Simulation summary

ZrO2 [P42/nmc] by r²SCAN => calculated smallest direct gap 4.680 eV; vs experiment: ZrO2 (tetragonal, P42/nmc): smallest direct gap = 5.87 eV (film, nanostructure, 5 nm layers in Al2O3 nanolaminate, Al2O3 absorption subtracted, optical transmission and reflection)
trigonal SnCdPbS₃ [P3m1] by HSE06 => calculated smallest direct gap 0.936 eV
rhombohedral Pd₆Ba₂SiAs [R-3m] by r²SCAN => interband ε2 (0.5 eV) 22, interband ε2 (0.75 eV) 31, interband ε2 (1 eV) 27, interband ε2 (1.25 eV) 11, interband ε2 (1.5 eV) 16, interband ε2 (2 eV) 15
pyrochlore-type WO₃ by HSE06 => calculated least direct gap 4.27 eV; vs experiment: WO3 (P21/c): smallest direct gap = 3.5 eV (direct optical gap, photoelectrochemical)